A-site-ordered perovskite SmCu₃Mn₄O₁₂ by r²SCAN+U -> shortest Mn–O distance 1.92 Å, shortest Cu–O distance 1.96 Å, shortest Sm–O distance 2.54 Å
C2H7N3O3 in Pna21 by r²SCAN+rVV10 -> shortest H–N distance 1.01 Å, shortest C–H distance 1.08 Å, shortest C–O distance 1.26 Å, shortest O–N distance 1.28 Å
Na₃WH₈ in I4̄2m by DFT (r2SCAN) -> shortest W–H distance 1.75 Å, shortest Na–H distance 2.25 Å
Ba5Mn3O12Cl in P63/m by r²SCAN+U -> shortest Mn–O distance 1.69 Å, shortest Ba–O distance 2.59 Å, shortest Ba–Cl distance 3.29 Å